DFT results

With r2SCAN meta-GGA, we obtain for Mg2Al [Pnma] a unit cell volume of 243.3 Å³ and a number of atoms in the cell of 12.
Calculations on CsRbPtCl6 [F-43m] with r2SCAN meta-GGA yield a unit cell volume of 1047 Å³ and a number of formula units Z of 4.
With r2SCAN meta-GGA, we obtain for SrGeN2 [P21/c] a unit cell volume (16 atoms) of 243.4 Å³ and a volume per atom of 15.21 Å³.
With PBE+D3, we obtain for orthorhombic silicon disulfide [Ibam] a unit cell volume (12 atoms) of 294.5 Å³.
With r2SCAN+rVV10, we obtain for CsZr6GaSi9Te2 [P-4m2] a unit cell volume (19 atoms) of 375.1 Å³ and a volume per atom of 19.74 Å³.
With r2SCAN meta-GGA, we obtain for Sr2Ir4GaSn3 [P-4m2] a unit cell volume (10 atoms) of 214.8 Å³.
With r2SCAN meta-GGA, we obtain for Pd4Au5Zn2 [P2/m] a unit cell volume of 176.4 Å³, a number of atoms in the cell of 11 and a volume per atom of 16.04 Å³.
With DFT (PBEsol), we obtain for SrTiF5 [C2/c] a unit cell volume (Z = 4) of 456.9 Å³.
Calculations on In6NP3Sb2 [P3m1] with MACE-MPA-0 (machine-learned potential) yield a unit cell volume of 330.1 Å³ and a number of atoms in the cell of 12.
With r2SCAN meta-GGA, we obtain for SrS2 (strontium disulfide) [Immm] a unit cell volume of 160.7 Å³, a number of atoms in the cell of 6 and a volume per atom of 26.78 Å³.
Calculations on Cs2RbFe2F7 [I4/mmm] with PBE+U yield a unit cell volume (Z = 2) of 436.8 Å³.
With BEEF-vdW, we obtain for CdP2 (cadmium diphosphide) [P63/mmc] a unit cell volume (6 atoms) of 140.1 Å³ and a volume per atom of 23.34 Å³.